Hf4ZrCoBi9 (P4/n) | GGA-PBE | unit cell volume (30 atoms) 766.8 Å³
Rb2Fe4Se3S3 (Pm, #6) | r²SCAN+rVV10 | unit cell volume (12 atoms) 294.6 Å³
Rb3LiS2 (Ibam) | r²SCAN | volume of the conventional unit cell 858.7 Å³ | number of formula units Z 4
BaMnAs2 (Imm2, #44) | r²SCAN | unit cell volume (16 atoms) 412.2 Å³
Mg3Y6Al2In (Immm) | HSE12s | unit-cell volume 612.3 Å³ | number of atoms in the cell 24 | volume per atom 25.51 Å³
ZrSnS4 (C2/m) | PBE+D3(BJ) | volume of the unit cell (Z = 2) 268.7 Å³
Na3AuO (Pm-3m, #221) | r²SCAN | volume of the conventional unit cell 93.55 Å³ | number of formula units Z 1
TiNiH (Pmma) | r²SCAN | volume of the conventional unit cell 56.94 Å³ | number of formula units Z 2
D022 TaAl3 | HSE | volume of the unit cell 125.4 Å³ | number of formula units Z 2
YIrGa (Pnma) | GGA-PBEsol | unit-cell volume (12 atoms) 222.5 Å³ | volume per atom 18.54 Å³
Mo2C (P-31m, #162) | PET-OMat-S (machine-learned potential) | cell volume (Z = 3) 112.6 Å³
Ta2Nb4PtAl (Pmmm, #47) | r²SCAN | unit cell volume (Z = 1) 138.3 Å³ | volume per atom 17.29 Å³
HfCl4 (I41/amd) | r²SCAN | conventional cell volume (20 atoms) 452.4 Å³ | volume per atom 22.62 Å³
LaCu2 (P6/mmm, #191) | PW91 | unit cell volume 62.46 Å³ | number of atoms in the cell 3
BaGaAlTe4 (P4/nbm, #125) | r²SCAN+rVV10 | volume of the conventional unit cell 489.0 Å³ | number of atoms in the cell 14 | volume per atom 34.93 Å³
BaSe2S (P21, #4) | r²SCAN | volume of the conventional unit cell 220.3 Å³ | number of atoms in the cell 8